First-principles data

K₃B₆O₁₀Br [R3m, no. 160] by DFT (r2SCAN) => largest longitudinal e 0.26 C/m², largest longitudinal d 7.2 pC/N, largest shear d 7.8 pC/N, size of hydrostatic d 2.6 pC/N, largest longitudinal g 159 mV m/N, largest thickness coupling k2 2.4 %
AgSb₂F₁₂ [P1̄, no. 2], (001) facet, top layer F, then F and SbF by r2SCAN+rVV10 (remark: The electron affinity lies outside the usual range, so it may be wrong) => cleavage energy 17.6 meV/Å², tensile surface stress averaged over directions 0.0 N/m
NdTaO4 [C2/c] by DFT (r2SCAN) => elastic constant (C44) 70.7 GPa, elastic constant (C55) 73.0 GPa, elastic constant (C66) 57.7 GPa, elastic constant (C15) 24.7 GPa, elastic constant (C25) 2.0 GPa, elastic constant (C35) -21.6 GPa
tetragonal Ta₂B(001) contact to cubic SrZrO₃(100) by r2SCAN+rVV10 with HSE06 band edges (remark: this method failed a lab check: a barrier's change between two metals on one substrate) => electron barrier 1.38 eV, hole barrier 3.46 eV
TcO3F [P21/c] by DFT (r2SCAN) => r2SCAN gap without the coupling 2.88 eV
Bi2Se2S [Immm] by r2SCAN+rVV10 => band centre from the valence band top (filled shells, S 3p) -2.08 eV
C14 TaMn₂ by DFT (r2SCAN) => nearest neighbours (Mn–Mn) 2.41 Å, nearest neighbours (Ta–Mn) 2.88 Å
Mg2SeS [Pna21] by DFT (r2SCAN) => bulk modulus 54 GPa
GaSbO₄ [Cmmm, no. 65] by DFT-LDA => shear modulus 105 GPa, Young's modulus 272 GPa
WAs2 [C2/m] by CHGNet 0.3.0 (machine-learned potential) => volume 17 Å³/atom
Hf₃Ti₂In [Cmmm, no. 65] by optPBE-vdW => density of states within about 0.2 eV of the Fermi level 1.249 states/eV per atom
monoclinic HfO2 [P21/c], interstitial H, in the growth that favours it most by r2SCAN with HSE06 band edges => formation energy with Fermi level in mid gap 1.10 eV